Computed values

compound	space group	functional	result
wolframite-type ScNbO4	P2/c, no. 13	MACE-MPA-0+D3(BJ) (machine-learned potential)	cell volume (12 atoms) 141.9 Å³
GaIn3Sb3As	Pmm2	HSE06 hybrid DFT	unit-cell volume 252.9 Å³; number of atoms in the cell 8; volume per atom 31.61 Å³
Ba2 Fe1 Nb1 O6	Fm-3m, no. 225	GGA-PBEsol	conventional cell volume (Z = 4) 524.2 Å³
S1 Se1 Ta1	P3m1, no. 156	optB86b-vdW	conventional cell volume (3 atoms) 61.32 Å³
Ga3 Pt1 Si2 Y3	P-62m, no. 189	r2SCAN meta-GGA	volume of the conventional unit cell 173.4 Å³; number of formula units Z 1; volume per atom 19.27 Å³
rhombohedral LiNbO3	R3c, no. 161	PET-OMat-S (machine-learned potential)	cell volume (hexagonal axes) 331.7 Å³; number of atoms in the cell 30; volume per atom 11.06 Å³
Pt2In3Al	Cmmm	GGA-PBEsol	cell volume (24 atoms) 491.6 Å³
Cd3 Nd4	R-3, no. 148	r2SCAN meta-GGA	volume of the unit cell (hexagonal axes, Z = 6) 1230 Å³
C6 Cr2 Ta3 V1	P3, no. 143	DFT-LDA	cell volume V (Z = 1) 123.8 Å³; volume per atom 10.31 Å³
Ir4 Nb1 Zn3	C2/m, no. 12	GGA-PBEsol	volume of the conventional unit cell 912.6 Å³; number of atoms in the cell 64
WMo3Te8	Pmm2	rev-vdW-DF2	unit cell volume 304.9 Å³; number of formula units Z 1
CaRu2S4O2	C2	GGA-PBEsol	conventional cell volume (Z = 2) 292.0 Å³